First-principles data

orthorhombic CuPS in Pnma by HSE06 -> E_f -0.31 eV atom⁻¹
tetragonal YScGa₆ in P4/mmm by r2SCAN -> E_f -0.52 eV atom⁻¹
monoclinic bismuth selenite in P2₁/c by r²SCAN+rVV10 -> E_f -1.11 eV atom⁻¹; vs measured: Bi2(SeO3)3 (phase not stated): formation enthalpy -1403.2 kJ/mol (298 K)
monoclinic Mn₅Al in C2/m by r2SCAN -> E_f -0.12 eV atom⁻¹
CsCl-type CsAu in Pm-3m by r²SCAN-L -> E_f -0.44 eV atom⁻¹
perovskite calcium stannate by HSE06 -> E_f -2.30 eV atom⁻¹
Zr3SiO8 in I-42m by r²SCAN+rVV10 -> E_f -3.61 eV atom⁻¹
tetragonal Ag₂CuSn in P4/mmm by RPA@r²SCAN -> E_f 0.05 eV atom⁻¹
Hg12SnF7 in P1 by r²SCAN+rVV10 -> E_f -1.05 eV atom⁻¹
orthorhombic Sr₂PaSe₄ in Pbam by r²SCAN+rVV10 -> E_f -2.06 eV atom⁻¹
La2AtBr5 in Pm by r²SCAN+rVV10 -> E_f -2.15 eV atom⁻¹
alpha-zinc silicate by RPBE -> E_f -1.91 eV atom⁻¹; vs measured: formation enthalpy -1636.5 kJ/mol (willemite, 298 K)